Simulation summary

compound	symmetry	method	E(VB) − E(VB−1) in the spin channel of the valence-band maximum [eV]
Cs3KCu2F9 (cesium potassium copper fluoride)	#164	r²SCAN	0.97